Calculated properties

compound & symmetry & theory & result \\
\hline
Ca5V3O13 & P63/m & r2SCAN & ρ$_{calc}$ 3.21 g/cm^3; energy above the lowest-energy combination of other phases 9 meV atom⁻¹; energy of cohesion 5.94 eV atom⁻¹ \\
Ta$_{2}$CSe & P3m1, No. 156 & r2SCAN & ρ$_{calc}$ 11.62 g/cm^3; energy above the lowest-energy combination of other phases 42 meV atom⁻¹; energy of cohesion 7.30 eV atom⁻¹; N(E$_{F}$) 0.20 per eV per atom \\
Ho$_{2}$Ta$_{2}$C$_{3}$ & C2/m, No. 12 & r2SCAN & ρ$_{calc}$ 11.29 g/cm^3; energy above the lowest-energy combination of other phases -9 meV atom⁻¹; N(E$_{F}$) 0.42 per eV per atom \\
AgCuHgSiS$_{4}$ & I-4, No. 82 & r2SCAN & ρ$_{calc}$ 5.299 g/cm^3; mean nearest-neighbour (NN) spacing 2.269 Å; a-axis length 5.574 Å; cell parameter along the c axis 10.66 Å; avg. NN distance at the Si site (4 neighbors) 2.145 Å \\
La$_{2}$Ni$_{2}$O$_{5}$ & C2/c, No. 15 & r2SCAN+U & ρ$_{calc}$ 6.89 g/cm^3; energy above the lowest-energy combination of other phases 92 meV atom⁻¹ \\
CuSbTe & C2/m, No. 12 & vdW-DF3-opt2 & ρ$_{calc}$ 6.27 g/cm^3; energy above the lowest-energy combination of other phases 123 meV atom⁻¹; N(E$_{F}$) 0.17 per eV per atom \\
Sc3MgCu4 & R-3m & r2SCAN & ρ$_{calc}$ 5.20 g/cm^3; energy above the lowest-energy combination of other phases 6 meV atom⁻¹; energy of cohesion 3.90 eV atom⁻¹; N(E$_{F}$) 0.53 per eV per atom \\
ZrNbO$_{4}$ & P2$_{1}$/c, No. 14 & r2SCAN & ρ$_{calc}$ 5.52 g/cm^3 \\